DFT results

triclinic CuFe2Li7O10 (No. 2)
functional: r²SCAN+U
volume of the conventional unit cell: 169.2 Å³
number of formula units Z: 1

CaLaSi3 (Cmcm)
functional: r2SCAN meta-GGA
unit cell volume: 448.0 Å³
number of atoms in the cell: 20

Hf2B (R3m)
functional: r2SCAN meta-GGA
volume of the conventional unit cell (hexagonal axes): 292.8 Å³
number of formula units Z: 6

hexagonal IrLaO6Rb3 (No. 194)
functional: r2SCAN meta-GGA
cell volume: 433.2 Å³
number of formula units Z: 2